{"formula": "LuRhGe", "sg": "Pnma", "xc": "r²SCAN", "CIELAB lightness L*": 73, "a* coordinate in CIELAB color space": -3, "b* value": 1, "C*": 3}
{"formula": "Pd₉SnSb₂", "sg": "P4/mmm", "xc": "r²SCAN", "shear elastic modulus [GPa]": 48.2, "elastic modulus [GPa]": 131, "Poisson's coefficient ν": 0.36, "crystal density [g/cm^3]": 11.3, "bulk modulus under hydrostatic loading [GPa]": 161, "universal anisotropy factor AU": 0.12}
{"formula": "Ba3Sb2O", "sg": "Pbam", "case": "at 300 K", "xc": "r²SCAN+rVV10", "force from third-order IFCs as % of that from second-order IFCs at classical thermal displacements": 22, "Γ_4ph as a percentage of Γ_total for heat-carrying phonons": 7, "percentage of κ_lat carried by phonon coherences": 13}
{"formula": "RbAg₃Cd(CN)₆", "sg": "P312", "xc": "r²SCAN", "high-frequency relative permittivity": 2.80, "lattice contribution to the static dielectric constant": 2.02, "real part of the refractive index": 1.67, "optical birefringence": 0.052, "R (below Eg)": 0.063, "electronic polarizability volume [Å³ per formula unit]": 32.0}
{"formula": "EuOsSi", "sg": "P4/nmm", "xc": "HSE", "calculated electronic band gap [eV]": 0.00}
{"formula": "Mn3Ir4Al", "sg": "Pmmm", "case": "193Ir Mössbauer spectrum", "xc": "r²SCAN", "average Mössbauer isomer shift (IS) referenced to iridium metal [mm/s]": -0.05}
{"formula": "MoO₃", "sg": "Pc", "xc": "r²SCAN+rVV10", "occupation n_4d per Mo atom": 3.3, "band center ε_4d − E_VBM of occupied Mo states [eV]": -4.61, "occupation n_2p per O atom": 4.7, "band center ε_2p − E_VBM of occupied O states [eV]": -2.91}
{"formula": "Y2TiCo2", "sg": "Immm", "xc": "r²SCAN", "occupation n_4d per Y atom": 2.2, "occupied Y 4d band center relative to the Fermi level [eV]": -1.85, "occupation n_3d per Ti atom": 2.9, "occupied Ti 3d band center relative to the Fermi level [eV]": -1.58, "occupation n_3d per Co atom": 7.9, "occupied Co 3d band center relative to the Fermi level [eV]": -1.99}
{"formula": "Rb3Fe2GaO6", "sg": "P21", "xc": "r²SCAN", "net spin moment [μ_B/atom]": 0.00}
{"formula": "ZnSiO₃", "sg": "Ibam", "expt.": "ZnSiO3 (amorphous): refractive index 1.65 (at 589 nm)", "xc": "GGA-PBEsol", "orientationally averaged refractive index in the long-wavelength limit": 1.650, "softest optical mode frequency at q = 0 (negative if unstable) [cm^-1]": 14.27}
{"formula": "Zr₄BN₂", "sg": "Cmcm", "xc": "r²SCAN", "remark": "metallic, and in good metals electrons carry most of the heat", "B/G": 1.69, "longitudinal sound velocity [km s⁻¹]": 7.29, "transverse elastic wave velocity vt [km s⁻¹]": 4.20, "average sound velocity [km s⁻¹]": 4.66, "Debye characteristic temperature [K]": 572, "amorphous limit of the lattice thermal conductivity [W m-1 K-1]": 1.5}
{"formula": "Sr(BH₄)₂", "sg": "Pbcn", "xc": "r²SCAN", "me*[001] [m0]": 0.99, "effective electron mass in the a direction [m0]": 1.2, "me* along b [m0]": 1.3}
{"formula": "NpGa₃", "sg": "P4/mmm", "case": "[110] axis strained uniaxially by +0.75%", "xc": "GGA-PBEsol", "remark": "not the ground state", "net spin moment [μ_B/atom]": 0.00}
{"formula": "Zr₂AlN", "sg": "Cmcm", "xc": "r²SCAN", "shear elastic modulus [GPa]": 102, "elastic modulus [GPa]": 252}
{"formula": "MgZrAu₂", "sg": "P4/mmm", "xc": "r²SCAN", "net spin moment [μ_B/atom]": 0.18}
{"formula": "Sc₂Ni₄Ga₃", "sg": "R3̄m", "xc": "r²SCAN", "calculated electronic band gap [eV]": 0.00}